DFT results

| Crystal | Symmetry | Case | Method | Remark | Result |
|---|---|---|---|---|---|
| LuCuS2 | P3m1, trigonal | negative charge carriers (e⁻) | r2SCAN+SOC | - | peak relaxation-time-normalized power factor at room temperature 27 ×10¹⁰ W/(m K² s); peak relaxation-time-normalized power factor at 600 K 72 ×10¹⁰ W/(m K² s); peak relaxation-time-normalized power factor at 900 K 110 ×10¹⁰ W/(m K² s) |
| monoclinic HfO2 | - | defect pair of Nb on the Hf site and a missing Hf atom | HSE06 | the host may rearrange around Nb_Hf–v_Hf(+1); Nb_Hf–v_Hf can rearrange into a lower defect | spin magnetic moment in the +1 charge state 0 μ_B |